## L10 HgPt
r²SCANh results
formation energy from the elements: -0.07 eV per atom

## Cd2MgSrZn2 (space group P-3m1, no. 164)
r²SCAN+rVV10 results
formation energy from the elements: -0.21 eV per atom

## Ca7Pt2Ag2 (space group Imm2)
DFT (r2SCAN) results
formation energy from the elements: -0.54 eV per atom

## Nb4BC (space group Fdd2)
DFT (PBEsol) results
formation energy from the elements: -0.42 eV per atom

## Co2PbSnTa2W2 (space group Pmma, no. 51)
DFT (r2SCAN) results
formation energy from the elements: -0.01 eV per atom

## Ca4MgPt (space group F-43m, no. 216)
DFT (r2SCAN) results
formation energy from the elements: -0.46 eV per atom

## La10Sn3Sb3 (space group P-62m)
DFT (r2SCAN) results
formation energy from the elements: -1.01 eV per atom

## CoY (space group Pm-3m, no. 221)
DFT (r2SCAN) results
formation energy from the elements: -0.09 eV per atom

## AgCoTe4 (space group P2/m, no. 10)
DFT (r2SCAN) results
formation energy from the elements: -0.07 eV per atom

## stannite Cu2HgGeS4 (space group I-42m)
DFT (LDA) results
formation energy from the elements: -0.45 eV per atom

## ZnBeSi2N4 (space group P21)
hybrid DFT (HSE06) results
formation energy from the elements: -1.05 eV per atom

## Al2GeSe6Zn (space group P1, no. 1)
r²SCAN+rVV10 results
formation energy from the elements: -0.76 eV per atom

## Ag2Sb (space group Fm-3m, no. 225)
DFT (r2SCAN) results
formation energy from the elements: 0.12 eV per atom

## MgMn3O8Ti (space group P1, no. 1)
r²SCAN+U results
formation energy from the elements: -2.36 eV per atom

## Tl6ICl5 (space group C2/m)
r²SCAN+rVV10 results
formation energy from the elements: -1.09 eV per atom

## BiTe2Tl (space group R-3m, no. 166)
OFR2 results
formation energy from the elements: -0.33 eV per atom